Simulation summary

BEEF-vdW run on Sr2AsCl (R-3m) finished: conventional cell volume (hexagonal axes, Z = 3) = 391.4 Å³
PBEsol run on Ni3Co (I4/mmm, no. 139) finished: conventional cell volume = 82.92 Å³, number of atoms in the cell = 8, volume per atom = 10.36 Å³
PBE run on AuKGe (P6_3/mmc, no. 194) finished: conventional cell volume (Z = 2) = 177.2 Å³
PBEsol run on GeO2 (germania) (I-42d, no. 122) finished: conventional cell volume = 193.2 Å³, number of atoms in the cell = 12, volume per atom = 16.10 Å³
r2SCAN run on Bi2MgO6 (P-42_1m, no. 113) finished: conventional cell volume (Z = 2) = 235.9 Å³
rev-vdW-DF2 run on Ge3AsO4F3 (R3) finished: conventional cell volume (hexagonal axes, Z = 3) = 552.1 Å³
r²SCAN+D4 run on C12N8S2 (Cmcm, no. 63) finished: conventional cell volume = 1287 Å³, number of formula units Z = 4
r2SCAN run on Al3Mg (Pm-3m, no. 221) finished: conventional cell volume (Z = 1) = 69.12 Å³, volume per atom = 17.28 Å³
PBEsol run on Y2ScZrP4 (P2/m) finished: conventional cell volume = 158.5 Å³, number of formula units Z = 1
PBEsol run on hexagonal lithium peroxide finished: conventional cell volume = 63.90 Å³, number of atoms in the cell = 8
PBEsol run on Be4SO3 (Amm2, no. 38) finished: conventional cell volume (16 atoms) = 141.4 Å³, volume per atom = 8.836 Å³
LDA run on AlB2-type hafnium diboride finished: conventional cell volume (Z = 1) = 28.54 Å³
LDA run on Pb2TeS (Fmmm, no. 69) finished: conventional cell volume = 856.9 Å³, number of atoms in the cell = 32
optB86b-vdW run on Ta2Se (P4/nmm) finished: conventional cell volume = 113.4 Å³, number of atoms in the cell = 6
SevenNet-0 (machine-learned potential) run on RhLiTlKF6 (F-43m, no. 216) finished: conventional cell volume (Z = 4) = 568.9 Å³
HSE06 run on Pt2TiScCa (I-4m2, no. 119) finished: conventional cell volume = 212.2 Å³, number of atoms in the cell = 10, volume per atom = 21.22 Å³